At the HSE level, Eu5O4(SeO3)2Br3 (C2/m) shows a calculated least direct gap of 2.23 eV.
According to r2SCAN+rVV10, I41/amd TiO2(112) on Pa-3 PtP2(110) has a work of separation of 0.746 J/m², a shortest distance across of 1.64 Å and an interface dipole of 0.222 eV.
According to GGA-PBEsol, Ca2Au2PAs (P3m1) (P = 4 GPa) has a lowest optical phonon at the zone centre (negative if imaginary) of 62.58 cm⁻¹.
According to HSE, the yttrium scandium selenide YScSe2 (R3m) has a calculated band gap of 0.00 eV.
According to r²SCAN, the (010) surface of Ba4BiInO8 (Cmmm) has a surface energy of 0.62 J/m².
At the r2SCAN+rVV10 level, C20H24 (R-3) shows an electron mass (in the ab plane) of 2.4 m_e and an electron mass (along c) of 1.7 m_e.
At the HSE level, the barium gallium niobium oxide Ba4GaNbO8 (P21/c) shows a calculated band gap of 4.69 eV.
According to r2SCAN+rVV10, amorphous Ta78Hf17Si5 oxide (remark: a learned potential made the glass) has an electronic dielectric constant of 4.30 and a static dielectric constant of 19.1.
At the PET-MAD-S 1.6 (machine-learned potential) level, Ag8SF6 (R-3) shows a lowest optical phonon at the zone centre (negative if imaginary) of 14.58 cm⁻¹.
At the r²SCAN level, the vanadium iron silicide VFe14Si (Cmmm) shows a site moments (V) of -1.67 μB and a site moments (Si) of -0.09 μB.
At the r2SCAN with HSE06 band edges level, S_i in rubidium indium sulfide RbIn5S8 (C2/m) (remark: further charges may be stable) shows a zero phonon line (hole capture at charge +1) of 1.31 eV and a relaxation energy (hole capture at charge +1) of 1.19 eV.
At the r2SCAN+rVV10 level, the copper cadmium chloride CuCd3Cl8 (C2/m) shows a nearest neighbours (Cu–Cl) of 2.29 Å and a nearest neighbours (Cd–Cl) of 2.59 Å.